formula, symmetry, system, method, remark, result, expt.
EuPdTl₂, Cmcm, -, r2SCAN, -, "optical dielectric constant (real part, 633 nm) -2.7; absorptive part ε2 of the complex permittivity for 633 nm light 18", -
Fe₂B, Fddd, -, r2SCAN, -, per-atom electron population of the occupied Fe(3d) states 6.7; mean energy of the filled iron 3d states measured from the Fermi level -2.94 eV; per-atom electron population of the occupied B(2p) states 2.8; mean energy of the filled boron 2p states measured from the Fermi level -5.04 eV, -
SrAl₄O₇, C2/c, uniaxial strain ε = +2% along [010], r2SCAN, -, lowest Γ-point phonon frequency excluding acoustic modes (imaginary reported as negative) 99.90 1/cm; average electronic part of the relative permittivity 2.656; zero-frequency electronic refractive index (directional average) 1.630, "unstrained SrAl4O7 (C2/c): refractive index 1.64 (at 589 nm, greatest principal value)"
Ca2Ga2Al, C2/m, -, r2SCAN, -, ε2^inter(3 eV) 13; ε2^inter(5 eV) 4.9, -
C₁₁H₁₂N₂OS, P-1, -, r²SCAN+rVV10, -, Vzz(O) -14.7 ×10²¹ V/m²; ηQ(O) 0.07; O quadrupolar coupling magnitude 9.12 MHz; highest NQR transition frequency for O 2.73 MHz; Vzz(S) 17.7 ×10²¹ V/m²; ηQ(S) 0.80, -
RaGe6N8, Imm2, -, r2SCAN, -, volume 14.0 Å^3/atom, -
Mn3FeSi4, R3, "(10-11) surface, ending in Fe over Si", r2SCAN, -, work function φ 4.49 eV, -
InTa₇O₁₉, P-6c2, -, r2SCAN, -, m*_DOS (electrons) 2.3 m_e; conduction-band effective DOS at 300 K 8.8e+19 per cm³; CB1–CB2 separation 0.00 eV; hole eff. mass 2.7 m_e; effective hole mass for density of states calculations 3.5 m_e; VB effective density of states at 300 K 1.7e+20 per cm³, -
MnPd₅Zn₂, I4/mmm, -, r2SCAN, -, calculated band-gap energy 0.00 eV, -
Ba₆MgIn₅, Cmmm, -, r2SCAN, -, calculated band-gap energy 0.00 eV, -
Ge(SeO₃)₂, P2₁/c, "Ge-site Al (AlGe), growth conditions most conducive to defect formation", r²SCAN with HSE06 band edges, -, formation energy in the +2 charge state with the Fermi level at the valence band maximum 0.73 eV; formation energy in the 0 charge state with the Fermi level at the valence band maximum 1.20 eV; formation energy in the -1 charge state with the Fermi level at the valence band maximum 2.66 eV, -
Pm-3m NiAl(110) on R-3m KTbS2(10-14), -, -, r²SCAN+rVV10 with HSE06 band edges, this method failed a lab check: a barrier's change between two metals on one substrate; 4f levels left out, n-type Schottky barrier 1.15 eV; p-type Schottky barrier 1.99 eV, -
Zr₂V₃Si₄, P2₁/c, -, r2SCAN, -, 46 component of the elastic stiffness tensor in Voigt notation -3.3 GPa, -
BaPtZn₂P, I4mm, -, r2SCAN, -, volume-specific absorption cross-section σ_abs/V of a small sphere in H₂O (400–700 nm) 14 μm²/μm³; volume-specific absorption cross-section σ_abs/V of a small sphere in H₂O (700–1350 nm) 10 μm²/μm³, -
C13H10IN3O7, P-1, -, r²SCAN+rVV10, -, average Bader volume per C atom 9.7 Å^3; average Bader volume per H atom 4.6 Å^3; average Bader volume per O atom 15.9 Å^3; average Bader volume per N atom 8.9 Å^3; average Bader volume per I atom 47.0 Å^3, -
Y₁₂Cu₅In, Immm, -, r2SCAN, -, volume-specific absorption cross-section σ_abs/V of a small sphere in H₂O (400–700 nm) 23 μm²/μm³; volume-specific absorption cross-section σ_abs/V of a small sphere in H₂O (700–1350 nm) 5.3 μm²/μm³, -
Pd6Ag5Au, C2/m, -, r2SCAN, -, electronic density of states at the Fermi level N(EF) 0.50 per eV per atom, -
La₆In₅Sb, Immm, -, r2SCAN, -, Vzz(Sb) -7.87 ×10²¹ V/m²; ηQ(Sb) 0.12; Sb quadrupolar coupling magnitude 103 MHz; highest NQR transition frequency for Sb 30.9 MHz, -
Pt(001) bonded to sinoite-type Si₂N₂O(110), -, -, r²SCAN+rVV10 with HSE06 band edges, -, n-type Schottky barrier 4.57 eV, -
AlGe2Si2As, Pmn21, -, r²SCAN+rVV10, -, volume 21.7 Å^3/atom, -
K2MgB4N4H20, I41/a, -, r2SCAN, -, ΔE_hull 34 meV atom⁻¹; cohesive energy Ec 3.49 eV per atom; density 1.21 g/cm^3, -
VW₂, I4/mmm, [001]–[110] shear strain: +1.5%, PBEsol, -, lowest Γ-point phonon frequency excluding acoustic modes (imaginary reported as negative) 165.5 1/cm, -
YAl₃N₄(010) surface, Cm, -, "HSE06, as a correction to r²SCAN+rVV10", -, surface ionisation energy (IE) of the most stable crystal face calculated with HSE06 4.47 eV; surface electron affinity (EA) from the HSE06 hybrid functional 0.75 eV, -
vysotskite (PdS), P4₂/m, -, r²SCAN+SOC, "The undoped crystal's own electrons and holes change the coefficient by 10 μV/K or more up to 10¹⁹ per cm³ at 300 K, up to 10²⁰ at 600 K and up to 10²¹ at 900 K, and the second set's often at heavier doping and lower temperature too. Those values, of which some even have their sign reversed, hang on the gap, and on giving electrons and holes the same relaxation time. r2SCAN usually makes a gap too narrow. HSE06 gives these bands a gap of 0.87 eV", undoped Seebeck coefficient at 300 K -143 uV/K; undoped Seebeck coefficient at 600 K -104 uV/K; undoped Seebeck coefficient at 900 K -102 uV/K, -
Hg₂Cr₂O₈·H₂O, C2/c, holes, HSE06+SOC, -, thermoelectric power at 900 K and a carrier density of 1e+18 cm⁻³ 798 uV/K; thermoelectric power at 900 K and a carrier density of 1e+19 cm⁻³ 600 uV/K; thermoelectric power at 900 K and a carrier density of 1e+20 cm⁻³ 401 uV/K; thermoelectric power at 900 K and a carrier density of 1e+21 cm⁻³ 202 uV/K, -
C₆H₃₄B₂₀N₂O₂, P-1, -, r²SCAN+rVV10, -, calculated band-gap energy 3.23 eV, -
AgZn2GaTe4, I-42m, electrons, HSE06+SOC, -, thermoelectric power at 900 K and a carrier density of 1e+18 cm⁻³ -387 uV/K; thermoelectric power at 900 K and a carrier density of 1e+19 cm⁻³ -210 uV/K; thermoelectric power at 900 K and a carrier density of 1e+20 cm⁻³ -134 uV/K, -
Cs₄WF₁₀, I4, -, r²SCAN+SOC, -, spin-splitting energy ΔE (VB) 0.00 meV; conduction-band spin splitting 0.00 meV, -
trigonal SiO₂(10-10)/tetragonal TiAl(101) junction, -, -, r²SCAN+rVV10, this method missed its lab check, film's out-of-plane static permittivity 4.60, -
Mn₄Rh₄CuIr₃Si₄, P-43m, -, PBEsol, -, enthalpy of formation -0.42 eV per atom, -
NaZnTeH, R-3m, -, r2SCAN, -, lowest Γ-point phonon frequency excluding acoustic modes (imaginary reported as negative) 40.47 1/cm; average electronic part of the relative permittivity 5.365; zero-frequency electronic refractive index (directional average) 2.316; extraordinary minus ordinary refractive index -0.395, -
LiTiZn₂, Fm-3m, -, r2SCAN, the magnetic order is undecided, "max. atomic moment 0.39 Bohr magnetons; magnetization 0.00 T; spin polarization ratio at the Fermi energy (absolute value) 0.00 %; lowest energy among non-FM spin configurations, referenced to FM -2 meV per magnetic atom", -